compound  space group  functional  absorption cross section per unit volume of a small sphere in water from 400 to 700 nm [μm²/μm³]  absorption cross section per unit volume of a small sphere in water from 700 to 1350 nm [μm²/μm³]
TaZr2  Cm  DFT-r2SCAN  17  4.0